compound  symmetry  theory  volume per atom [Å³ per atom]
Au1 In4 Ni3 Sr4  #6  MACE-MPA-0 (machine-learned potential)  25